Calculated properties

ScSbO4 (I-4m2) | r2SCAN | net magnetic moment: 0.00 μB/formula unit
SrAgBi (P63/mmc) | r2SCAN+rVV10 | total spin moment: 0.00 μB/formula unit
BaAl2Ge2 (I4/mmm) | r2SCAN+rVV10 | magnetic moment: 0.00 μB/formula unit
TiTaNiAl5 (Pmm2) | r2SCAN | total spin moment: 0.00 μB per formula unit